Simulation summary

formula & space group & system & functional & remark & surface energy [J/m2] & observed \\
\hline
SrNi2Si & Pmmn & (011) surface, ending in Sr over Ni & DFT (r2SCAN) & - & 1.32 & - \\
copper zinc gallium selenide (CuZnGaSe3) & Cm, monoclinic & (010) surface plane, 5.9 Å thin film & PET-MAD-S 1.6+D3(BJ) (machine-learned potential) & - & 0.60 & - \\
Cd3GeO5 & P21, monoclinic & (101) surface plane & DFT (r2SCAN) & - & 0.86 & - \\
bcc Fe & Im-3m & (310) surface & DFT (r2SCAN) & - & 2.48 & Fe (bcc, Im-3m): mean surface energy = 2.1 J/m² \\
hcp Cd & - & (0001) surface plane, outermost layer Cd, subsurface Cd & DFT (r2SCAN) & - & 0.30 & Cd (phase not stated): mean surface energy = 0.67 J/m² (573 K) \\
intermetallic Ni3Pt & Pmmm, orthorhombic & (010) surface plane, outermost layer half a plane of Ni, subsurface NiPt & DFT (r2SCAN) & - & 2.25 & - \\
tantalum germanide (Ta5Ge3) & I4/mcm, tetragonal & (114) surface plane & DFT (r2SCAN) & - & 2.25 & - \\
intermetallic Fe3Ir8 & C2/m, monoclinic & (113) surface plane, outermost layer Fe3Ir8, subsurface Fe3Ir8 & DFT (r2SCAN) & - & 2.31 & - \\
Cu2GeSe2Te & Imm2, orthorhombic & (011) surface plane & DFT (r2SCAN) & - & 0.37 & - \\
As2Cd3O8 & P21/c, monoclinic & (120) surface plane & r2SCAN+rVV10 & - & 0.77 & - \\
intermetallic ZrNb2Fe9 & R-3m, rhombohedral & (10-17) surface plane & DFT (r2SCAN) & - & 2.48 & - \\
niobium aluminum carbide (Nb3AlC2) & P63/mmc, hexagonal & (0001) surface plane & r2SCAN+rVV10 & - & 2.67 & - \\
titanium germanide (Ti2Ge3) & Cmce, orthorhombic & (010) surface plane & DFT (r2SCAN) & - & 1.40 & - \\
holmium ruthenium silicide (HoRuSi) & Pnma, orthorhombic & (101) surface plane & DFT (r2SCAN) & - & 1.33 & - \\
rhodium platinum germanide (RhPtGe) & F-43m, cubic & (110) surface plane, 4.1 Å thin film & hybrid DFT (HSE06) & doubtful: it includes the strain energy of another functional's geometry & 1.82 & - \\
scandium indium tungsten oxide (ScInW2O8) & P-3m1, trigonal & (01-12) surface plane, outermost layer O, subsurface O & r2SCAN+U & - & 0.29 & - \\